First-principles data

formula  space group  case  functional  remark  result
I2OSe  P21/c  at 1 GPa  HSE06+D3(BJ)  -  theoretical E_gap 1.89 eV
CdZn3Se3Te  P3m1  -  HSE06  -  theoretical minimum direct band gap 0.722 eV; directional harmonic mean hole mass ⟨1/m_h*⟩⁻¹ 0.323 m0
ZrRhGe  Pnma  -  r²SCAN  -  R(450 nm) 48 %; R(550 nm) 48 %; R(633 nm) 53 %; R(650 nm) 53 %
Ni3Pd3Sn2  Pmmm  -  r²SCAN  -  average interband ε₂ between 800 and 2500 nm 62
AgAu4Ba2Sb3  P-4m2  -  PET-OMAD-S (machine-learned potential)  -  lowest q = 0 optical phonon frequency ν_opt (minus sign if imaginary) -40.18 cm^-1
Na3WO3F3  R3  -  r2SCAN shifted to the HSE06 gap  -  energy at which direct absorption first reaches 1 per micrometre 6.38 eV; theoretical E_onset − E_g 0.17 eV; energy at which direct absorption first reaches 10 per micrometre 6.42 eV; direct-transition absorption coefficient α(589 nm) 0.00 per μm; ideal solar cell efficiency η (thickness L = 0.5 μm, direct absorption) 0.0 %
As4MgMn6  P-6m2  -  r²SCAN  -  average Mg Bader charge 1.62 e; average Mn Bader charge 0.68 e; average As Bader charge -1.43 e
GaAl2BAs4  P3m1  -  PET-MAD-S 1.6 (machine-learned potential)  without LO-TO splitting  highest-frequency Γ mode without LO–TO splitting 618 cm^-1
w-aluminum nitride  -  Sb_Al center  r2SCAN with HSE06 band edges  -  zero-phonon line for hole capture in charge state +1 3.20 eV; Franck–Condon shift for hole capture at charge +1 0.87 eV; mean phonon energy ħω for hole capture at q = +1 78 meV; lower limit on the Huang–Rhys factor for hole capture by a center of charge +1 11.2; classical barrier height E_b for nonradiative h⁺ capture at q = +1 1.55 eV; emission peak energy for radiative hole capture in charge state +1 2.33 eV
BiGaInP  P3m1  -  WC  -  volume per atom 28.3 Å^3/atom
ordered Hg0.5Cd0.5Te0.5S0.5  I212121  -  r2SCAN+rVV10  -  volume per atom 29.6 Å^3/atom
SrAg2GeSe4  I222  holes  r2SCAN with spin–orbit coupling  The undoped crystal's own electrons and holes change the coefficient by 10 μV/K or more up to 10¹⁹ per cm³ at 600 K and up to 10¹⁹ at 900 K, and the second set's often at heavier doping and lower temperature too. Those values hang on the gap, and on giving electrons and holes the same relaxation time. r2SCAN usually makes a gap too narrow. HSE06 gives these bands a gap of 0.73 eV  Seebeck coefficient (1e+18 cm⁻³ doping, 900 K) 13 μV/K; Seebeck coefficient (1e+19 cm⁻³ doping, 900 K) 144 μV/K; Seebeck coefficient (1e+20 cm⁻³ doping, 900 K) 143 μV/K
LiTiF5  Immm  -  r²SCAN  -  electron effective mass along [100] 1.6 m0; electron effective mass along b 11 m0; electron effective mass along the c axis 16 m0
Ni5Pd  P4/mmm  ferromagnetically ordered  r²SCAN  -  enthalpy of formation 0.04 eV per atom
Cr8P5  Amm2  -  r²SCAN  -  Cr-3d N(E_F) per eV per Cr atom 0.49; P-3p N(E_F) per eV per P atom 0.15
Ag3Al3Mg  R-3  -  r²SCAN  -  L* 76; a* value 0.00; CIELAB b* -11; chroma (C*_ab) 11
Ra3CdTa2O9  P-3m1  -  r²SCAN  -  theoretical smallest direct gap including spin–orbit coupling (SOC) 4.05 eV
P4/mmm PdHg(101) on R-3 CaSnF6(11-20)  -  -  r2SCAN+rVV10  -  smallest cross-interface atomic separation 2.38 Å; interface dipole Δ 0.0958 eV
Ag2CdS3SeSn  Cm  -  GW (G0W0 from r2SCAN)  -  QP renormalization factor Z_VBM 0.74; quasi-particle pole strength at the conduction band bottom 0.78
BaGaF6  R-3m  -  r²SCAN  has imaginary modes  most negative phonon frequency -42 cm^-1
Ni2FeNbO6  R3  -  r2SCAN+U  -  1D u_rms(Ni) at 298 K 0.067 Å; 1D u_rms(Fe) at 298 K 0.066 Å; 1D u_rms(Nb) at 298 K 0.059 Å; 1D u_rms(O) at 298 K 0.073 Å
C2Cr5  C2/c  -  r2SCAN with spin–orbit coupling  -  spin-only saturation magnetization μ₀M_s 0.09 T
BaNb2O11P2  R-3m  -  r²SCAN  -  bulk elastic modulus 86 GPa
B2O5Pb2  P1  -  r²SCAN  signs depend on the cell's orientation  piezoelectric stress coefficient e11 -0.18 C m⁻²; piezoelectric stress coefficient e12 0.06 C m⁻²; piezoelectric stress coefficient e13 0.08 C m⁻²; piezoelectric stress coefficient e14 0.24 C m⁻²; piezoelectric stress coefficient e15 -0.12 C m⁻²; piezoelectric stress coefficient e16 -0.15 C m⁻²